Sr2Rh4Sn3Ge in P-4m2 by r2SCAN meta-GGA → states at the Fermi level per eV per atom of its element (Sr 4d) 0.39, states at the Fermi level per eV per atom of its element (Rh 4d) 0.44, states at the Fermi level per eV per atom of its element (Sn 5s) 0.043, states at the Fermi level per eV per atom of its element (Sn 5p) 0.39, states at the Fermi level per eV per atom of its element (Ge 4s) 0.038, states at the Fermi level per eV per atom of its element (Ge 4p) 0.56
Ba4NiOs2O12 in R-3m, 189Os Mössbauer spectrum by r2SCAN meta-GGA → isomer shift against a source of ¹⁸⁹Ir (Os) -1.72 mm/s